DFT results

At the r²SCAN level, K3BS3O12 (Ibca) shows a per-atom electron population of the occupied K(3p) states of 6.0, a band center ε_3p − E_VBM of occupied K states of -10.91 eV, a per-atom electron population of the occupied B(2p) states of 1.1, a band center ε_2p − E_VBM of occupied B states of -7.80 eV, a per-atom electron population of the occupied S(3p) states of 1.3 and a band center ε_3p − E_VBM of occupied S states of -6.33 eV. At the r²SCAN level, CrScS3 (R-3) (T = 300 K) shows a 50% thermal conductivity accumulation frequency at 100 nm grain size of 97 cm^-1 and a 90% thermal conductivity accumulation frequency at 100 nm grain size of 223 cm^-1. According to r2SCAN+rVV10, Y6As5Te (C2/m) has a volume-specific absorption cross-section σ_abs/V of a small sphere in H₂O (400–700 nm) of 10 μm²/μm³ and a volume-specific absorption cross-section σ_abs/V of a small sphere in H₂O (700–1350 nm) of 3.1 μm²/μm³. At the r²SCAN level, a neutral Pd vacancy in Pd13Te3 (Fd-3m) (site 8a at 0.12 0.12 0.12, Pd-rich) shows an E_f of 0.28 eV. At the r²SCAN level, Ga3Ru4Cr (I4/mmm) shows a per-atom electron population of the occupied Ga(4p) states of 2.1 and an EF-referenced center of mass of the occupied Ga 4p partial DOS of -3.76 eV. At the r²SCAN level, CdZnSi2As4 (I-4) (at 300 K) shows a κL ∥ a (within one 100 nm grain) of 4.8 W/m-K, a lattice thermal conductivity κL of an individual 100 nm crystallite along the b axis of 4.8 W/m-K and a c-axis κph within one 100 nm crystallite of 3.4 W/m-K. At the r2SCAN+SOC level, the (100) surface plane of AgAuZr2 (I4/mmm) (slab thickness = 6.3 Å) (remark: doubtful) shows a N(E) within ~0.2 eV of EF of 1.125 states/eV per atom. According to r2SCAN with HSE06 band edges, interstitial La in H-type La2Si2O7 (P-1) (in the growth that favours it most) (remark: further charges may be stable) has a formation energy at the VBM for charge state +3 of -6.79 eV, a formation energy at the VBM for charge state +2 of -2.20 eV and a formation energy at the VBM for charge state +1 of 2.50 eV. According to r2SCAN+rVV10, ScLa3Se4 (Cmmm) has a wavelength of the reflectance dip of 400 nm and a reflectivity at the dip wavelength of 10 %. At the a learned potential level, non-crystalline Si16Se84 shows a density of 3.624 g/cm3, a total atomic number density of 30.809 atoms/nm³ and an average coordination number of 2.321. According to r²SCAN, Au2Ag4Pd3 (C2/m) has a plasma frequency of 5.71 eV, a root-mean-square Fermi velocity of 9.29 ×10⁵ m/s, a bulk resistivity × electron mean free path of 14.5 ×10⁻¹⁶ Ω m², a minimum plasma energy ħω_p of 5.06 eV, a maximum Drude plasma frequency of 6.35 eV and a product of resistivity and electron mean free path along the most favourable axis of 11.8 ×10⁻¹⁶ Ω m². According to r²SCAN, NbGaO4 (C2/m) has an energy above the hull (EAH) of 0.0 meV atom⁻¹, a cohesive energy per atom of 6.00 eV per atom and a density of 5.04 g/cm3. At the HSE06 level, Cl on O's site next to Zr on Al's site in α-Al2O3 (R-3c) (remark: Cl_O–Zr_Al(-1) has rearranged away from the named sites; the host may rearrange around Cl_O–Zr_Al(-1)) shows a trap level Et − Ev (0/-) of 7.36 eV and a trap depth Ec − Et (0/-) of 0.75 eV. According to DD-RSH-CAM, an O vacancy defect (Vac(O)) in SrBi6O20P4 (P-1) (2i Wyckoff site with reduced coordinates (0.32, 0.91, 0.9)) has a trap level Et − Ev (2+/0) of 3.23 eV and a trap depth Ec − Et (2+/0) of 2.81 eV. At the r²SCAN level, defect chalcopyrite Ga2CoS4 shows a computed bandgap of 1.60 eV. At the r²SCAN level, Ga2ZnLa2 (C2/m) shows a Fermi-level DOS projected onto La 5d orbitals (per eV per La atom) of 0.79, a Fermi-level DOS projected onto La 4f orbitals (per eV per La atom) of 0.078, a Fermi-level DOS projected onto Zn 3d orbitals (per eV per Zn atom) of 0.011, a Fermi-level DOS projected onto Ga 4s orbitals (per eV per Ga atom) of 0.021 and a Fermi-level DOS projected onto Ga 4p orbitals (per eV per Ga atom) of 0.37. At the r2SCAN with spin–orbit coupling level, Ga2BaGeSe6 (P1) shows an energy separation between the VBM and the split-off band of 0.39 eV, a valence-band spin splitting of 5 meV, a valence-band spin-splitting coefficient α of 0.14 eV Å and a conduction-band spin splitting of 28 meV. According to r²SCAN, AlGa6Ca2 (P-3m1) (remark: metallic, and in good metals electrons carry most of the heat) has a B/G of 1.86, a longitudinal sound velocity of 4.61 km s⁻¹, a sound velocity vT (shear mode) of 2.58 km s⁻¹, an average acoustic velocity of 2.87 km s⁻¹, a Debye characteristic temperature of 318 K and a κL,min of 0.75 W/m-K. At the PBEsol level, NaAuS (Ccc2) shows a shear modulus of elasticity of 8 GPa and a tensile modulus of 22 GPa. According to r2SCAN+rVV10, an amorphous solid of 57.5% CaO, 27.7% Al2O3, 7.9% SiO2, 6.9% MgO by moles (remark: a learned potential made the glass) has a κ_min (Cahill-Pohl, 300 K) of 1.1 W/m-K, a Cahill-Pohl minimum thermal conductivity at high temperature of 1.3 W/m-K, a compressional wave velocity of 6.44 km s⁻¹ and a transverse sound speed cT of 3.46 km s⁻¹. According to r2SCAN+U+rVV10, MnTl3K3Br8 (R-3m) has an energy above the hull (EAH) of 41 meV atom⁻¹, a density of 4.31 g/cm3 and a DFT+SOC formation energy of -1.356 eV per atom. At the r2SCAN+rVV10 with HSE06 band edges level, the SiO2(001) [I-42d]/orthorhombic SiS2(110) heterojunction shows a VBO (SiO2 relative to SiS2) of -2.85 eV and a CBO (SiO2 relative to SiS2) of 1.10 eV. According to r²SCAN, Sm2GaSbO7 (Imma) has an electron band mass of 0.38 m₀. According to r2SCAN+D3(BJ), AlTi3C2 (P63/mmc) (biaxial ε∥ = -3%, (11-20) plane) has a computed bandgap of 0.00 eV. In the lab, unstrained AlTi3C2 (MAX phase, P63/mmc) shows a band gap of 0 eV (a metal, no gap). According to r2SCAN and r2SCAN+rVV10, Sr3Sb2Te2S4 (R-3m) has an ε∞ of 9.29, an ionic part of the relative permittivity of 36.7, a refractive index n of 3.05, a birefringence magnitude of 0.743, a sub-bandgap reflectance of 0.256 and an αel of 55.2 Å³ per formula unit. According to r2SCAN+rVV10 shifted to the HSE06 gap, 2H-MoS2 has a no(589 nm) of 4.98 and a refractive index along the c axis at 589 nm of 3.13. Experiment gives it a refractive index of 4.336 (2H, at 852 nm, in the basal plane) and a refractive index of 4.7 (molybdenite, at 589.3 nm). According to r²SCAN, MnWNb2 (P4/mmm) has a bare Drude plasma energy of 4.66 eV, a minimum Drude plasma frequency over polarization directions of 3.26 eV, a position of the lowest plasmon resonance of 21.45 eV, a quasi-static Q_LSPR (−ε1/ε2) at 633 nm of 0.14, a total solar absorptance of an opaque surface of 36 % and a fraction of daylight transmitted by a 10-nm-thick film of 16 %. According to r²SCAN, Sc3Rh4 (R-3) has an interband imaginary permittivity ε″ at 0.5 eV of 75, an interband imaginary permittivity ε″ at 0.75 eV of 61, an interband imaginary permittivity ε″ at 1 eV of 48, an interband imaginary permittivity ε″ at 1.25 eV of 36, an interband imaginary permittivity ε″ at 1.5 eV of 30 and an interband imaginary permittivity ε″ at 2 eV of 16. According to r²SCAN, Pd4LaSr3 (P4/mmm) has a width of the hyperbolic frequency range of 0.00 eV and a mean ε2 over 800–2500 nm (interband only, no Drude term) of 24. According to r2SCAN+rVV10, Bi5YLa4 (I4/m) has a B0 of 54 GPa. According to r2SCAN+rVV10, Hf4Ba5S13 (I4/mmm) has a closest Hf–S contact distance of 2.48 Å and a closest Ba–S contact distance of 3.10 Å. At the r²SCAN level, V4PbO12 (Pbcn) shows a magnetization M of 0.00 μ_B/atom.